Computed values

We ran MACE-MPA-0 (machine-learned potential) on LiGaGeSe4 (space group I-4) and found that its unit cell volume (Z = 2) is 358.5 Å³.
We ran r2SCAN on Cs2AlGaC4O12 (space group P-1) and found that its unit cell volume is 268.3 Å³ and its number of formula units Z is 1.
We ran r2SCAN+rVV10 on intermetallic ScSn3Bi5 (space group Pm) and found that its conventional cell volume is 284.1 Å³ and its number of formula units Z is 1.
When tantalum gold nitride (Ta3Au4N2) (space group P63/mmc) is calculated with r2SCAN, the unit cell volume (Z = 2) is 261.9 Å³.
When vanadium selenide (VSe2) (space group P-3m1) is calculated with PBEsol, the unit cell volume (3 atoms) is 57.42 Å³.
When Mn3Pd3Ge2As (space group P-62m) is calculated with r2SCAN, the conventional cell volume is 140.3 Å³ and the number of formula units Z is 1.
When intermetallic YbNiIr (space group Imma) is calculated with r2SCAN, the conventional cell volume (12 atoms) is 192.7 Å³.
When intermetallic MgYAu2 (space group P4/mmm) is calculated with r2SCAN+SOC, the cell volume V (Z = 1) is 80.87 Å³.
When niobium telluride (Nb3Te2) (space group I4/mmm) is calculated with r2SCAN, the unit cell volume is 233.2 Å³ and the number of formula units Z is 2.
We ran r2SCAN+rVV10 on C9H8F7NSi (space group P-1) and found that its unit cell volume (Z = 2) is 527.8 Å³.
When intermetallic WMoRhAl9 (space group P312) is calculated with MACE-MPA-0 (machine-learned potential), the volume of the unit cell (12 atoms) is 180.4 Å³.
We ran MS1 on TiSi2Se6 (space group P-31m) and found that its cell volume (Z = 1) is 186.3 Å³ and its volume per atom is 20.70 Å³.
When wurtzite AlN is calculated with PW91, the volume of the conventional unit cell is 42.65 Å³ and the number of atoms in the cell is 4.
We ran PET-OMat-S+D3(BJ) (machine-learned potential) on Te2Se (space group C2) and found that its cell volume V is 175.1 Å³ and its number of formula units Z is 2.
We ran rev-vdW-DF2 on AlB5As6 (space group Amm2) and found that its unit cell volume (Z = 2) is 464.8 Å³ and its volume per atom is 19.36 Å³.
When intermetallic FePd6Cu2 (space group Fmmm) is calculated with MACE-MPA-0 (machine-learned potential), the unit-cell volume (36 atoms) is 518.1 Å³.